Computed values

formula & symmetry & functional & volume of the unit cell (Z = 2) [Å³] \\
\hline
Y2BiO2 & I4/mmm & MACE-MPA-0 (machine-learned potential) & 205.4 \\